Calculated properties

| compound | space group | case | theory | result |
|---|---|---|---|---|
| intermetallic La6Ru2Pd | C2/m, no. 12 | - | r2SCAN | electron occupation of the 5d subshell per lanthanum atom 2.1; centre of gravity of the occupied La 5d states with respect to the Fermi energy -1.66 eV; electron occupation of the 4f subshell per lanthanum atom 0.2; centre of gravity of the occupied La 4f states with respect to the Fermi energy -1.86 eV; electron occupation of the 4d subshell per ruthenium atom 7.4; centre of gravity of the occupied Ru 4d states with respect to the Fermi energy -2.16 eV |
| ZrNbCo | Fddd | - | r2SCAN | heat of formation -0.09 eV/atom |
| EuKO9P3 | P-6c2, no. 188 | - | r2SCAN | m*_DOS (electrons) 0.34 m_0; conduction-band effective DOS at room temperature 4.9e+18 cm⁻³; spacing of the two lowest conduction bands in the spin channel of the CBM 1.07 eV; E_CBM(opposite spin) − E_CBM 0.11 eV; hole density-of-states effective mass 35 m_0; valence-band effective DOS at room temperature 5.2e+21 cm⁻³ |
| I4/mmm Ba4As2O(001) on a R-3m NaYS2(10-14) substrate | - | - | r2SCAN+rVV10 with HSE06 band edges | VBO (Ba4As2O − NaYS2) 1.77 eV; CBO (Ba4As2O − NaYS2) -0.278 eV |
| ordered Hg0.5Zn0.5S (010) surface | Pmc21, no. 26 | d_slab = 20.7 Å | r2SCAN | computed lowest direct band-gap energy E_dir 1.214 eV |
| scheelite-type BaO4W | I41/a, no. 88 | temperature: 600 K | r2SCAN | 50% thermal conductivity accumulation frequency 43 cm⁻¹; 90% thermal conductivity accumulation frequency 177 cm⁻¹ |
| InNaO8Se2 | C2/m, no. 12 | - | r2SCAN + SOC | valence-band spin splitting Δ_v 0.00 meV; coefficient α of the SOC-induced valence-band spin splitting 0.00 eV Å; energy separation of the spin-split conduction bands 0.00 meV; conduction-band spin-splitting coefficient α 0.00 eV Å |
| C16H14MnN3O4 | P-1, no. 2 | - | r2SCAN+rVV10 shifted to the HSE06 gap | refractive index at 589 nm for light polarized at 30° to a 1.74; index of refraction at 589 nm for light polarized 16° from the c-axis 1.93; refractive index for 589 nm light polarised at an angle of 36° to the b-axis 2.06 |
| full-Heusler HfNi2Sn | - | Nb at the Hf position, 1 out of 8 | PBEsol | substitution energy E_sub 1.09 eV |
| Ge2SrTe3 | P-3m1, no. 164 | - | HSE06 | computed electronic band gap 1.57 eV |
| manganese gallium iridium oxide MnGaIrO6 | C2/c, no. 15 | temperature: 300 K | r2SCAN+U | median speed of the phonons responsible for heat conduction along the hardest heat-flow direction 2.0 km s⁻¹; median heat-carrier lifetime in the least thermally conductive direction 15 ps |
| ordered Hg0.5Zn0.5Se | P3m1, no. 156 | lattice parameters set to HgZnS2 values | Stillinger-Weber (force field) | lowest zone-center optical phonon frequency (negative if imaginary) 37.22 cm⁻¹ |